Calculated properties

formula; symmetry; system; method; remark; result
hexagonal NaPO3NH3; P63; C-on-O substitution; r2SCAN with HSE06 band edges; -; "zero phonon line (electron capture at charge +1) 4.71 eV; relaxation energy (electron capture at charge +1) 1.41 eV; mean phonon energy (electron capture at charge +1) 111 meV; classical barrier to nonradiative capture (electron capture at charge +1) 1.92 eV; emission peak if radiative (electron capture at charge +1) 3.30 eV; emission width at 300 K (electron capture at charge +1) 0.95 eV"
monoclinic RbTaO3; C2/m; Mo on Ta's site, site 4i at 0.26 0 0.7; r2SCAN with HSE06 band edges; -; "zero phonon line (hole capture at charge 0) 3.20 eV; relaxation energy (hole capture at charge 0) 1.02 eV; mean phonon energy (hole capture at charge 0) 87 meV; lower bound on the Huang Rhys factor (hole capture at charge 0) 11.6; classical barrier to nonradiative capture (hole capture at charge 0) 1.18 eV; emission peak if radiative (hole capture at charge 0) 2.19 eV"
double perovskite Ba2InSbO6; -; N-on-O substitution; r2SCAN with HSE06 band edges; -; "zero phonon line (hole capture at charge -1) 2.34 eV; relaxation energy (hole capture at charge -1) 0.86 eV; mean phonon energy (hole capture at charge -1) 48 meV; lower bound on the Huang Rhys factor (hole capture at charge -1) 17.9; classical barrier to nonradiative capture (hole capture at charge -1) 0.64 eV; emission peak if radiative (hole capture at charge -1) 1.48 eV"
epsilon-GaSe; -; Sb-on-Se substitution, on the 2i site with fractional coordinates 2/3, 1/3, 0.15; r2SCAN+rVV10 with HSE06 band edges; -; "zero phonon line (electron capture at charge 0) 1.63 eV; relaxation energy (electron capture at charge 0) 0.25 eV; mean phonon energy (electron capture at charge 0) 19 meV; lower bound on the Huang Rhys factor (electron capture at charge 0) 13.2; classical barrier to nonradiative capture (electron capture at charge 0) 1.92 eV; emission peak if radiative (electron capture at charge 0) 1.38 eV"
orthorhombic HgBeS2 (mercury beryllium sulfide); Pna21; Co-on-Hg substitution; r2SCAN with HSE06 band edges; further charges may be stable; "zero phonon line (electron capture at charge +1) 2.40 eV; relaxation energy (electron capture at charge +1) 0.22 eV; mean phonon energy (electron capture at charge +1) 46 meV; lower bound on the Huang Rhys factor (electron capture at charge +1) 4.7; classical barrier to nonradiative capture (electron capture at charge +1) 5.54 eV; emission peak if radiative (electron capture at charge +1) 2.19 eV"
B1 MgO; -; O vacancy; r2SCAN with HSE06 band edges; further charges may be stable; "zero phonon line (hole capture at charge 0) 3.92 eV; relaxation energy (hole capture at charge 0) 1.18 eV; mean phonon energy (hole capture at charge 0) 69 meV; lower bound on the Huang Rhys factor (hole capture at charge 0) 17.3; classical barrier to nonradiative capture (hole capture at charge 0) 1.58 eV; emission peak if radiative (hole capture at charge 0) 2.73 eV"
InGaAs2; I-42d; O on As's site; r2SCAN+rVV10 with HSE06 band edges; further charges may be stable; "zero phonon line (hole capture at charge -1) 0.59 eV; relaxation energy (hole capture at charge -1) 0.27 eV; mean phonon energy (hole capture at charge -1) 17 meV; lower bound on the Huang Rhys factor (hole capture at charge -1) 16.1; classical barrier to nonradiative capture (hole capture at charge -1) 0.10 eV; emission peak if radiative (hole capture at charge -1) 0.32 eV"
orthorhombic SrIn2Se4 (strontium indium selenide); Fddd; Mn-on-In substitution, 32h site at (0.09, 0.0, 0.95); r2SCAN+rVV10 with HSE06 band edges; -; zero phonon line (electron capture at charge 0) 1.64 eV
orthorhombic Ca2Al2Hf2O9 (calcium aluminum hafnium oxide); Pbcn; Er-on-Ca substitution; r2SCAN with HSE06 band edges; -; "zero phonon line (hole capture at charge 0) 6.00 eV; mean phonon energy (hole capture at charge 0) 58 meV; emission peak if radiative (hole capture at charge 0) 4.28 eV"
orthorhombic Ca2BiO2(AsO4); Cmc21; Bi on the Ca site; r2SCAN with HSE06 band edges; further charges may be stable; "zero phonon line (hole capture at charge -1) 2.79 eV; classical barrier to nonradiative capture (hole capture at charge -1) 0.07 eV"
C14H10N6S4Zn; P21212; C vacancy, site 4c at 0.1 0.3 0.12; r2SCAN+rVV10 with HSE06 band edges; further charges may be stable; "zero phonon line (electron capture at charge +1) 2.15 eV; relaxation energy (electron capture at charge +1) 0.37 eV; mean phonon energy (electron capture at charge +1) 115 meV; classical barrier to nonradiative capture (electron capture at charge +1) 2.17 eV; emission peak if radiative (electron capture at charge +1) 1.79 eV; emission width at 300 K (electron capture at charge +1) 0.49 eV"
tetragonal Ba2ZnN2 (barium zinc nitride); I4/mmm; Al-on-Zn substitution; r2SCAN with HSE06 band edges; -; "zero phonon line (hole capture at charge 0) 0.98 eV; relaxation energy (hole capture at charge 0) 0.54 eV; mean phonon energy (hole capture at charge 0) 47 meV; lower bound on the Huang Rhys factor (hole capture at charge 0) 11.5; classical barrier to nonradiative capture (hole capture at charge 0) 0.09 eV; emission peak if radiative (hole capture at charge 0) 0.45 eV"